Calculated properties

formula	theory	lattice vibrational entropy at 50 K [J/(mol K)]	lattice vibrational entropy at 100 K [J/(mol K)]	lattice vibrational entropy at 200 K [J/(mol K)]	lattice vibrational entropy at 298 K [J/(mol K)]	lattice vibrational entropy at 600 K [J/(mol K)]	lattice vibrational entropy at 1000 K [J/(mol K)]
iron metagermanate clinopyroxene (FeGeO3)	r2SCAN+U	4.5	21.5	60.0	93.5	167.0	227.0